Computed values

We ran r2SCAN+rVV10 on NaMgSnCl6 [P-31c, #163] and found that its magnetic moment per formula unit is 1.00 μB.
When Ga15BiSb16 [I-43m, #217] is calculated with r2SCAN+rVV10, the magnetic moment is 0.00 μB per formula unit.
We ran PBEsol on L10 NiFe and found that its total magnetic moment per formula unit is 3.20 μB.
When Y2Sc3 [I4/mmm, #139] is calculated with r2SCAN, the M_tot is 0.00 μB per formula unit.
When Sc12Sb4N11 [P-3m1, #164] is calculated with r2SCAN, the total spin moment is 0.00 μB per formula unit.
When CuTcCl6 [C2/m] is calculated with r2SCAN+U+rVV10, the total magnetic moment is 0.00 μB per formula unit.
We ran r2SCAN on TaWC2 [P63/mmc] and found that its total spin moment per formula unit is 0.00 μB.
When CN2S2Cl2 [Pbcm] is calculated with r2SCAN+D4, the net moment per formula unit is 0.00 μB.
We ran r2SCAN+rVV10 on Cs2U2SnTe6 [C2/m, #12] and found that its total spin moment is 4.00 μB/formula unit.
We ran HSE06 on barium zinc fluoride (BaZnF4) [I41/a, #88] and found that its net magnetic moment is 0.00 μB per formula unit.
We ran HSEsol on corundum-type V2O3 [R-3c] (remark: other calculations of this phase find no net moment) and found that its net moment per formula unit is 4.0 μB.
When Nb8O [Fmmm, #69] is calculated with r2SCAN, the magnetic moment is 0.00 μB per formula unit.